Calculations on elpasolite cesium silver indium chloride with HSE06 yield a calculated energy gap of 2.62 eV. With evGW0@r2SCAN, we obtain for C3H5N9 [P-1, triclinic] (+1.5% biaxial strain in the (001) plane) a calculated energy gap of 6.83 eV. Calculations on C4H6O4 [P21/c] with HSE06+D3(BJ) yield a calculated energy gap of 5.28 eV. Calculations on Cr2 Fe3 O24 P6 Ti1 [P1, triclinic] with HSE06 yield a calculated energy gap of 1.52 eV. With r2SCAN+SOC, we obtain for a (100)-oriented surface of Sb1 Ta1 Ti1 [I4/mmm, tetragonal] (6.0 Å film) a calculated energy gap of 0.00 eV. With HSE06+D3, we obtain for Al1 Ga7 Se7 Te1 [P3m1, trigonal] (+1% uniaxial strain along [1-100], other dimensions held) a calculated energy gap of 1.48 eV. With HSE06, we obtain for Ga6N4PAs [P3m1] a calculated energy gap of 0.00 eV. With r2SCAN, we obtain for Al4 Co1 Mg1 [Cmcm, orthorhombic] a calculated energy gap of 0.00 eV.